DFT results

Crystal & Space group & System & Method & Remark & Result \\
\hline
YScTi & I4mm & - & DFT (PBEsol) & - & lowest optical phonon at the zone centre (negative if imaginary) 114.9 cm⁻¹ \\
CdHg$_2$Te$_2$Se & Cmc2$_1$, orthorhombic & n-type carriers & r2SCAN+SOC & The undoped crystal's own electrons and holes change the coefficient by 10 μV/K or more up to 10¹⁸ per cm³ at 300 K, up to 10¹⁸ at 600 K and up to 10¹⁹ at 900 K, and the second set's often at heavier doping and lower temperature too. Those values hang on the gap, and on giving electrons and holes the same relaxation time. r2SCAN can close a real gap. HSE06 gives these bands a gap of 0.25 eV & highest power factor over relaxation time (300 K) 0.49 ×10¹⁰ W/(m K² s); highest power factor over relaxation time (600 K) 1.8 ×10¹⁰ W/(m K² s); highest power factor over relaxation time (900 K) 3.6 ×10¹⁰ W/(m K² s) \\
olivine-type TbNaGeO$_4$ & - & - & DFT (r2SCAN) & - & static permittivity 8.4 \\
Mg-Pd-In compound Mg$_2$Pd$_5$In & Pbam, orthorhombic & - & DFT (r2SCAN) & - & plasma frequency 4.56 eV; rms Fermi velocity 7.91 ×10⁵ m/s; resistivity times mean free path 19.6 ×10⁻¹⁶ Ω m²; lowest plasma frequency 4.37 eV; highest plasma frequency 4.88 eV; resistivity times mean free path along best axis 18.3 ×10⁻¹⁶ Ω m² \\